1. C₂CuF₆O₆S₂ (P1̄): r²SCAN+D4 (remark: other calculations of this phase find no net moment) total spin moment 1.00 μB per formula unit